DFT results

HfTi2ZnGa6Al2 (space group P4/mmm), (113) surface, slab: large by BEEF-vdW, on RPBE's structures => BEEF-vdW hydrogen adsorption energy E_ads -0.13 eV, BEEF-vdW nitrogen adsorption energy E_ads -0.64 eV, BEEF-vdW adsorption energy of H relative to that of N 0.51 eV